With DFT (r2SCAN), we obtain for AlCu [Pm3̄m] a Bader volume averaged over Cu sites of 18.1 Å^3 and a Bader volume averaged over Al sites of 7.8 Å^3.
Calculations on Ag₂Sc₂La [P4/mbm] with DFT (r2SCAN) yield a Bader volume averaged over La sites of 26.5 Å^3, a Bader volume averaged over Sc sites of 13.3 Å^3 and a Bader volume averaged over Ag sites of 30.3 Å^3.
Calculations on InZnAg [P3m1] with DFT (r2SCAN) yield a Bader volume averaged over Ag sites of 19.6 Å^3, a Bader volume averaged over Zn sites of 16.3 Å^3 and a Bader volume averaged over In sites of 21.2 Å^3.
Calculations on C₄H₁₂CuN₂O₆ [C2/c] with r2SCAN+rVV10 yield a Bader volume averaged over N sites of 14.4 Å^3, a Bader volume averaged over H sites of 3.7 Å^3, a Bader volume averaged over Cu sites of 10.0 Å^3, a Bader volume averaged over C sites of 6.0 Å^3 and a Bader volume averaged over O sites of 14.8 Å^3.
Calculations on Al₂Cu₃Ca [Cmmm] with DFT (r2SCAN) yield a Bader volume averaged over Ca sites of 13.3 Å^3, a Bader volume averaged over Cu sites of 18.6 Å^3 and a Bader volume averaged over Al sites of 13.6 Å^3.
With DFT (r2SCAN), we obtain for Ru₅CrSc₆ [Cmmm] a Bader volume averaged over Sc sites of 10.3 Å^3, a Bader volume averaged over Cr sites of 18.0 Å^3 and a Bader volume averaged over Ru sites of 24.0 Å^3.
With r2SCAN+rVV10, we obtain for ZnCeBa₂Se₅ [Cmc2₁] a Bader volume averaged over Ba sites of 26.9 Å^3, a Bader volume averaged over Ce sites of 19.5 Å^3, a Bader volume averaged over Zn sites of 14.8 Å^3 and a Bader volume averaged over Se sites of 34.8 Å^3.
Calculations on VCrAl [C2/m] with DFT (r2SCAN) yield a Bader volume averaged over V sites of 12.8 Å^3, a Bader volume averaged over Cr sites of 15.3 Å^3 and a Bader volume averaged over Al sites of 14.3 Å^3.
With DFT (r2SCAN), we obtain for NpU₃Li₄S₈ [R3̄m] a Bader volume averaged over Li sites of 4.0 Å^3, a Bader volume averaged over U sites of 20.7 Å^3, a Bader volume averaged over Np sites of 20.7 Å^3 and a Bader volume averaged over S sites of 30.2 Å^3.
Calculations on Cs2NaAg3F12 [R-3] with DFT (r2SCAN) yield a Bader volume averaged over Cs sites of 36.3 Å^3, a Bader volume averaged over Na sites of 7.8 Å^3, a Bader volume averaged over Ag sites of 14.5 Å^3 and a Bader volume averaged over F sites of 15.7 Å^3.
With DFT (r2SCAN), we obtain for LiNaSb₂S₄ [C2] a Bader volume averaged over Na sites of 9.2 Å^3, a Bader volume averaged over Li sites of 4.4 Å^3, a Bader volume averaged over Sb sites of 22.6 Å^3 and a Bader volume averaged over S sites of 31.6 Å^3.
Calculations on PtGdSbO₆ [P312] with DFT (r2SCAN) yield a Bader volume averaged over Gd sites of 15.1 Å^3, a Bader volume averaged over Pt sites of 12.5 Å^3, a Bader volume averaged over Sb sites of 9.1 Å^3 and a Bader volume averaged over O sites of 13.5 Å^3.
With r2SCAN+rVV10, we obtain for C3H7N2NaO5 [P212121] a Bader volume averaged over Na sites of 8.8 Å^3, a Bader volume averaged over C sites of 7.1 Å^3, a Bader volume averaged over O sites of 16.1 Å^3, a Bader volume averaged over N sites of 8.9 Å^3 and a Bader volume averaged over H sites of 4.4 Å^3.
With r2SCAN+rVV10, we obtain for Ca₂GeTe₄ [Pnma] a Bader volume averaged over Ca sites of 15.0 Å^3, a Bader volume averaged over Ge sites of 20.4 Å^3 and a Bader volume averaged over Te sites of 49.7 Å^3.
With DFT (r2SCAN), we obtain for AuRbC₂ [P4/mmm] a Bader volume averaged over Rb sites of 29.7 Å^3, a Bader volume averaged over Au sites of 40.1 Å^3 and a Bader volume averaged over C sites of 16.4 Å^3.
With DFT (r2SCAN), we obtain for Y2Nb4Zn3C3 [C2/c] a Bader volume averaged over Y sites of 15.2 Å^3, a Bader volume averaged over Nb sites of 14.7 Å^3, a Bader volume averaged over Zn sites of 20.6 Å^3 and a Bader volume averaged over C sites of 12.8 Å^3.